DFT results

orthorhombic YVS3 (Pnma) | r2SCAN | me* along a: 2.0 mₑ | conduction-band effective mass along b: 2.3 mₑ | electron effective mass along c: 5.0 mₑ
trigonal PbBi4Te7 (P-3m1) | r2SCAN+rVV10 (remark: without LO-TO splitting) | highest optical phonon frequency at Γ: 144 cm-1
orthorhombic CoAl5 (Pmmm) | r2SCAN | mass per unit volume: 3.763 g/cm^3 | average nearest-neighbor distance: 2.606 angstrom | lattice constant a: 2.775 angstrom | b-axis lattice constant: 3.712 angstrom | c lattice constant: 8.305 angstrom | Co-site bond length averaged over the 12 nearest neighbours: 2.655 angstrom
NdN (Fm-3m) | r2SCAN (remark: 4f moments left out) | net spin moment: 0.00 μB per atom [measured: saturation moment per atom = 1.55 μB (NaCl type, 0 K)]
HfCuSn2 (P4/nmm) | r2SCAN | resistivity × MFP, worst axis: 19.3 ×10⁻¹⁶ Ω m²
Ba2GeSb4S10 (P42/mbc), Ba vacancy, in the growth that favours it most | r2SCAN+rVV10 with HSE06 band edges | E_f(q = +2, EF = E_VBM): 0.59 eV | E_f(q = -2, EF = E_VBM): 2.69 eV
tetragonal Cs2CaYbAs2 (P-4m2) | r2SCAN+rVV10 | reflectivity at 450 nm: 29 % | reflectivity at 550 nm: 24 % | reflectivity at 633 nm: 20 % | reflectivity at 650 nm: 20 %
tetragonal La4Mg3Fe (P4/mmm) | r2SCAN | energy above the hull (EAH): 109 meV atom⁻¹ | cohesive energy per atom: 3.18 eV per atom | mass per unit volume: 4.76 g/cm^3